DFT results

Crystal & Space group & System & Method & Result \\
\hline
ordered NbWSe₃.₅Te₀.₅ & Cm, No. 8 & - & PBE+D3(BJ) & lattice parameter a 26.09 Å; b-axis lattice constant 3.382 Å; lattice parameter c 5.854 Å; density 8.141 g/cc; average nearest-neighbor distance ⟨dNN⟩ 2.563 Å; β angle of the conventional unit cell 102.9 degrees \\
TaPt2S4Se2 & P-3m1 & P substituting for Se, 1 in 8 & PBE+D3(BJ) & lattice parameter a 3.543 Å; lattice parameter c 15.63 Å; average of the 3 shortest interatomic distances from the doping site 2.372 Å; ΔV_atom/V_atom -1.253 % \\